First-principles data

We ran r2SCAN on CoInTiS₃ [#11] and found that its EFG tensor eigenvalue V_zz for Co is 1.76 ×10²¹ V/m², its Co quadrupolar asymmetry parameter η_Q is 0.85, its Co NQCC (absolute value) is 17.9 MHz, its highest Co NQR frequency is 3.55 MHz, its EFG tensor eigenvalue V_zz for In is 6.66 ×10²¹ V/m² and its In quadrupolar asymmetry parameter η_Q is 0.96.